tetragonal zirconia-type ZrO₂ (101) with a Mo (110) overlayer by r2SCAN+rVV10 → interlayer distance at the interface 1.51 Å
Sc2SnC (P63/mmc) by r2SCAN+rVV10 → rigidity modulus 70.8 GPa, tensile modulus 173 GPa